## BiSb3Te6 (R3m), electrons
HSE06 + SOC results
thermopower at 900 K for a doping level of 1e+20 cm⁻³: -110 μV/K

## BaZrP2O8 (P-3m1, no. 164), hole transport
HSE06 + SOC results
remark: The holes are so heavy that they may hop rather than move in bands, which the calculation assumes
thermopower at 900 K for a doping level of 1e+18 cm⁻³: 894 μV/K
thermopower at 900 K for a doping level of 1e+19 cm⁻³: 696 μV/K
thermopower at 900 K for a doping level of 1e+20 cm⁻³: 497 μV/K
thermopower at 900 K for a doping level of 1e+21 cm⁻³: 299 μV/K

## BiZrO4 (P-1), holes
HSE06 + SOC results
thermopower at 900 K for a doping level of 1e+18 cm⁻³: 793 μV/K
thermopower at 900 K for a doping level of 1e+19 cm⁻³: 595 μV/K
thermopower at 900 K for a doping level of 1e+20 cm⁻³: 396 μV/K
thermopower at 900 K for a doping level of 1e+21 cm⁻³: 196 μV/K

## Ba(OH)2·3H2O (Pnma, no. 62), hole transport
HSE06 + SOC results
remark: The holes are so heavy that they may hop rather than move in bands, which the calculation assumes
thermopower at 900 K for a doping level of 1e+18 cm⁻³: 847 μV/K
thermopower at 900 K for a doping level of 1e+19 cm⁻³: 648 μV/K
thermopower at 900 K for a doping level of 1e+20 cm⁻³: 450 μV/K
thermopower at 900 K for a doping level of 1e+21 cm⁻³: 252 μV/K

## orthorhombic silicon diarsenide (Pbam, no. 55), hole transport
r2SCAN + SOC results
remark: The undoped crystal's own electrons and holes change the coefficient by 10 μV/K or more up to 10¹⁸ per cm³ at 900 K, and the second set's often at heavier doping and lower temperature too. Those values hang on the gap, and on giving electrons and holes the same relaxation time. r2SCAN usually makes a gap too narrow. HSE06 gives these bands a gap of 1.50 eV
thermopower at 900 K for a doping level of 1e+18 cm⁻³: 613 μV/K
thermopower at 900 K for a doping level of 1e+19 cm⁻³: 428 μV/K
thermopower at 900 K for a doping level of 1e+20 cm⁻³: 242 μV/K
thermopower at 900 K for a doping level of 1e+21 cm⁻³: 92 μV/K

## MgSrBaAsP (Cmc2_1, no. 36), electron carriers
HSE06 + SOC results
thermopower at 900 K for a doping level of 1e+18 cm⁻³: -545 μV/K
thermopower at 900 K for a doping level of 1e+19 cm⁻³: -349 μV/K
thermopower at 900 K for a doping level of 1e+20 cm⁻³: -172 μV/K
thermopower at 900 K for a doping level of 1e+21 cm⁻³: -88 μV/K

## Zr2BaF10 (C2/c, no. 15), electron carriers
r2SCAN + SOC results
thermopower at 900 K for a doping level of 1e+18 cm⁻³: -768 μV/K
thermopower at 900 K for a doping level of 1e+19 cm⁻³: -569 μV/K
thermopower at 900 K for a doping level of 1e+20 cm⁻³: -371 μV/K
thermopower at 900 K for a doping level of 1e+21 cm⁻³: -171 μV/K

## Sn2Ba3 (P4_32_12, no. 96), hole transport
HSE06 + SOC results
thermopower at 900 K for a doping level of 1e+18 cm⁻³: -116 μV/K
thermopower at 900 K for a doping level of 1e+19 cm⁻³: 111 μV/K
thermopower at 900 K for a doping level of 1e+20 cm⁻³: 338 μV/K
thermopower at 900 K for a doping level of 1e+21 cm⁻³: 156 μV/K